Mn2SrAs2 (I4/mmm, no. 139), (001) facet, outermost layer a half layer of Sr, subsurface As
functional: r2SCAN meta-GGA
remark: The ionisation energy lies outside the usual range, so it may be wrong
vertical relaxation of surface strontium (negative towards the centre of the slab): -0.62 Å

ZnCrHf2 (P4/mmm, no. 123)
functional: MACE-MPA-0 (machine-learned potential)
V/N: 17.6 A^3/atom

Pr4O4(PO4)Cl (Pmn21)
functional: r2SCAN meta-GGA
highest electromechanical coupling k² in the thickness-shear mode: 13.5 %
maximum e31,f: 1.24 C/m2

TlAt5 (Cm, no. 8)
functional: r2SCAN+rVV10
electric field gradient Vzz at Tl: 6.52 ×10²¹ V/m²
asymmetry parameter η of the Tl EFG tensor: 0.48

VCr2RaO6 (Cmc21, no. 36)
functional: r2SCAN+U
maximum local moment m_max: 2.39 μ_B
volume magnetization μ0M: 0.00 T
ferromagnetic stabilization energy relative to the lowest competing magnetic order: -20 meV per magnetic atom

In3GaAsBi3 (R3m, no. 160)
functional: r2SCAN+rVV10
formation energy from the elements: -0.07 eV atom⁻¹

Y13Lu3O24 (C2, no. 5)
functional: r2SCAN meta-GGA
ratio of bulk modulus to shear modulus: 2.25
speed of sound (longitudinal): 6.45 km s⁻¹
shear wave velocity: 3.41 km s⁻¹
Debye sound velocity vD: 3.81 km s⁻¹
θD: 463 K
minimum lattice thermal conductivity κ_min: 1.2 W/(m K)

YMg2Zn (Cmcm)
functional: r2SCAN meta-GGA
avg. Bader charge (Y): 1.39 e
avg. Bader charge (Mg): 0.88 e
avg. Bader charge (Zn): -3.07 e